Simulation summary

SrCoN3 [C2/m] / r²SCAN + SOC / cobalt orbital moment m_orb for the [1 0.02 −0.63] spin direction 0.027 μ_B / Co orbital moment for magnetization along the b axis 0.021 μ_B
CrNi2Pt [P4/mmm] / r²SCAN + SOC / orbital contribution to the Cr magnetic moment with spins oriented along the c axis 0.054 μ_B / orbital contribution to the Ni magnetic moment with spins oriented along the c axis 0.019 μ_B / orbital contribution to the Pt magnetic moment with spins oriented along the c axis 0.072 μ_B / orbital moment per Pt atom (M ∥ a) 0.068 μ_B